DFT (r2SCAN) gives tetragonal CuNbSi (I4/mmm) a quadrupole coupling size (Cu) of 17.5 MHz, a highest NQR line (Cu) of 8.93 MHz, a field gradient Vzz (Si) of 0.78 ×10²¹ V/m² and a field gradient's asymmetry (Si) of 0.00.
DFT (r2SCAN) predicts that CaNi2Al (P63/mmc) has a quadrupole coupling size (Ni) of 13.5 MHz, a highest NQR line (Ni) of 6.75 MHz, a field gradient Vzz (Al) of 4.43 ×10²¹ V/m², a field gradient's asymmetry (Al) of 0.00, a quadrupole coupling size (Al) of 15.7 MHz and a highest NQR line (Al) of 4.72 MHz.
r²SCAN+U gives tetragonal ZnMnSe$_{2}$O$_{8}$ (I$\bar{4}$m2) a quadrupole coupling size (Mn) of 0.157 MHz and a highest NQR line (Mn) of 0.046 MHz.
r²SCAN+rVV10 predicts that trigonal ScPbKBr$_{6}$ (P$\bar{3}$1c) has a quadrupole coupling size (Br) of 96.0 MHz and a highest NQR line (Br) of 49.2 MHz.
r²SCAN+rVV10 gives orthorhombic BeRb$_{2}$Se$_{2}$ (Ibam) a quadrupole coupling size (Be) of 0.073 MHz, a highest NQR line (Be) of 0.041 MHz, a field gradient Vzz (Se) of -9.09 ×10²¹ V/m² and a field gradient's asymmetry (Se) of 0.25.
DFT (r2SCAN) gives orthorhombic RuNiMg$_{4}$La$_{2}$ (Amm2) a quadrupole coupling size (Ru) of 149 MHz and a highest NQR line (Ru) of 44.3 MHz.
r²SCAN+rVV10 predicts that monoclinic Cu$_{2}$KIBrCl (P2$_{1}$/m) has a quadrupole coupling size (Cl) of 16.5 MHz and a highest NQR line (Cl) of 9.06 MHz.
DFT (r2SCAN) predicts that orthorhombic AuNa$_{2}$KO$_{2}$ (Pnnm) has a quadrupole coupling size (Na) of 6.81 MHz, a highest NQR line (Na) of 3.41 MHz, a field gradient Vzz (O) of 10.8 ×10²¹ V/m², a field gradient's asymmetry (O) of 0.14, a quadrupole coupling size (O) of 6.70 MHz and a highest NQR line (O) of 2.00 MHz.
DFT (r2SCAN) predicts that orthorhombic Al$_{2}$ZrSc (Pmma) has a quadrupole coupling size (Zr) of 12.4 MHz, a highest NQR line (Zr) of 3.47 MHz, a field gradient Vzz (Al) of -1.94 ×10²¹ V/m², a field gradient's asymmetry (Al) of 0.49, a quadrupole coupling size (Al) of 6.87 MHz and a highest NQR line (Al) of 1.98 MHz.
r²SCAN+rVV10 predicts that KNbOBr2Cl2 (C2) has a quadrupole coupling size (Nb) of 103 MHz, a highest NQR line (Nb) of 17.0 MHz, a field gradient Vzz (O) of -1.80 ×10²¹ V/m², a field gradient's asymmetry (O) of 0.52, a quadrupole coupling size (O) of 1.12 MHz and a highest NQR line (O) of 0.319 MHz.
DFT (r2SCAN) gives orthorhombic TaZr$_{2}$Mg (Pmmm) a quadrupole coupling size (Zr) of 10.5 MHz, a highest NQR line (Zr) of 3.04 MHz, a field gradient Vzz (Ta) of -21.3 ×10²¹ V/m², a field gradient's asymmetry (Ta) of 0.71, a quadrupole coupling size (Ta) of 1629 MHz and a highest NQR line (Ta) of 331 MHz.
DFT (r2SCAN) gives orthorhombic InAu$_{3}$Mg$_{2}$Sr$_{3}$ (Amm2) a quadrupole coupling size (In) of 59.9 MHz and a highest NQR line (In) of 9.97 MHz.